r2SCAN run on Li2PbSnS2Se2 [C2] (remark: doubtful) finished: hole mass (harmonic mean over directions) = 0.572 m_e